monoclinic Ga1 Nb1 Ni4 (No. 12), -1% (010) biaxial strain by SevenNet-0 (machine-learned potential) => lowest optical phonon at the zone centre (negative if imaginary) 105.9 cm⁻¹
LiSrSeBr (R-3m) by r²SCAN+rVV10 => electron mass (in the ab plane) 0.47 m_e, electron mass (along c) 1.1 m_e